compound, symmetry, case, functional, result
Cu2V6O15, P-1, -, HSE, calculated gap of one spin 1.72 eV
CoFe2(PO4)3, R-3c, -, HSE, calculated band gap 1.79 eV
zinc rhodium oxide, Fd-3m, Zn_i defect, r2SCAN with HSE06 band edges, unpaired electrons (charge +2) 0.00; unpaired electrons (charge -1) 1; unpaired electrons (charge -2) 0.00
LiScTiO4, Imma, -, r2SCAN + SOC, valence spin splitting 0.00 meV; valence spin splitting coefficient α 0.00 eV Å; conduction spin splitting 0.00 meV; conduction spin splitting coefficient α 0.00 eV Å